DFT results

[r²SCAN+U] NiMnO2F2 in P2/c: thermal-conductivity-weighted median phonon mean free path Λ50 at room temperature (Boltzmann transport, r2SCAN with Hubbard U) = 40.7 nm, r2SCAN+U BTE 4ph share of heat-carrying phonon scattering at room temperature = 4.7 %